As measured, SiC (6H) has a band gap of 3.0 eV (indirect, approximate). At the PBE0@PBE level, trigonal SiC (carborundum) (P3m1) shows a calculated band gap of 3.29 eV. According to DFT-PBEsol, AuCu3-type Pd3Sc has an electron-phonon coupling constant λ of 0.247 and an electrons' mean free path at 300 K of 14.67 nm. According to DFT-r2SCAN, tetragonal InLi6Sb (P4/mmm) has a net magnetic moment of 0.00 μB per atom. At the DFT-r2SCAN level, rhombohedral ThCoI6 (R3) (bands: r2scan) shows a width W of the frontier d bands of 1.48 eV, a strongest hopping in the frontier d bands of 0.044 eV and a spread of the frontier d orbitals' levels of 1.32 eV. At the PBEsol, quasi-harmonic to first order level, cubic InAg2Er (Fm-3m) shows a mean linear thermal expansion from 300 to 1000 K by PBEsol of 16.7 10⁻⁶/K, a mean linear thermal expansion at 300 K by PBEsol of 16.4 10⁻⁶/K, a mean Grüneisen parameter at 300 K by PBEsol of 2.21 and a thermal pressure coefficient at 300 K by PBEsol of 4.53 MPa/K. At the PW91 level, tetragonal PdIr (P4/mmm) shows a calculated band gap of 0.00 eV. According to DFT-PBEsol, tetragonal Zn2Na2O3 (P43212) (+1% (100) biaxial strain) has a calculated band gap of 1.21 eV. At the GW (G0W0@PBE) level, tetragonal InBN2 (P-4m2) shows a calculated band gap of 1.59 eV.